Calculated properties

- InSb3P2As2 (space group Cm, #8): r²SCAN (remark: doubtful: it relaxed to a cell whose proportions differ from the given one's by over 8%) volume of the unit cell (Z = 2) 467.2 Å³, volume per atom 29.20 Å³
- CrS (space group I4/mmm): r²SCAN+rVV10 cell volume 152.0 Å³, number of formula units Z 4
- antifluorite disodium sulfide (space group Fm-3m, #225): AM05 cell volume (12 atoms) 281.3 Å³
- Ca3Bi4 (space group Fdd2, #43): r²SCAN unit cell volume 1804 Å³, number of formula units Z 8, volume per atom 32.22 Å³
- Ta4AlP (space group P4/mcc, #124): r²SCAN unit cell volume 194.9 Å³, number of atoms in the cell 12, volume per atom 16.24 Å³
- CsScW2O8 (space group P-3m1, #164): MACE-MPA-0 (machine-learned potential) unit cell volume 261.8 Å³, number of formula units Z 1
- CsK2I3 (space group P-3m1): WC conventional cell volume 284.3 Å³, number of formula units Z 1
- cadmium(II) telluride (CdTe) (space group P42/mnm, #136): PBEsol unit cell volume 288.9 Å³, number of formula units Z 4
- Co2AgNi5 (space group P2, #3): r²SCAN unit cell volume (8 atoms) 91.52 Å³
- elemental bismuth (Bi) (space group P63/mmc, #194): PBE unit-cell volume (2 atoms) 63.26 Å³, volume per atom 31.63 Å³
- InGaSb2 (space group R3m, #160): PBEsol cell volume V (hexagonal axes) 757.8 Å³, number of formula units Z 6
- LaCu2BiS4 (space group P2/m, #10): PBEsol cell volume V (8 atoms) 159.0 Å³